{"formula": "monoclinic Pb3Se4", "sg": "C2/m", "case": "fixed Sn3Se4 cell", "xc": "TM", "density of states within about 0.2 eV of the Fermi level [states/eV per atom]": 0.455}
{"formula": "orthorhombic Al2ZrO5", "sg": "Cmcm", "case": "biaxial ε∥ = -1%, (001) plane", "xc": "optB88-vdW", "calculated band gap [eV]": 4.83}
{"formula": "orthorhombic TaAsO4", "sg": "Pnna", "xc": "r²SCAN", "distance to the next valence band [eV]": 0.00}
{"formula": "MgSe0.25Te0.75", "sg": "P6_3mc", "case": "chemically disordered alloy", "xc": "r²SCAN+rVV10", "mean nearest neighbour distances (Mg–Te) [Å]": 2.78, "mean nearest neighbour distances (Mg–Se) [Å]": 2.60}
{"formula": "KTbMgBr6", "sg": "P-31c", "xc": "r²SCAN+rVV10", "volume [Å³ per atom]": 33.3}
{"formula": "orthorhombic TbNi4Si", "sg": "Cmmm", "xc": "r²SCAN", "volume [Å³ per atom]": 13.3}
{"formula": "cubic PdPtAgSn", "sg": "F-43m", "xc": "r²SCAN", "plasma frequency [eV]": 7.49, "rms Fermi velocity [×10⁵ m/s]": 9.95, "resistivity times mean free path [×10⁻¹⁶ Ω m²]": 8.75}
{"formula": "tetragonal Sc4BiS3", "sg": "I4/mmm", "xc": "PBEsol", "density of states within about 0.2 eV of the Fermi level [states/eV per atom]": 0.469}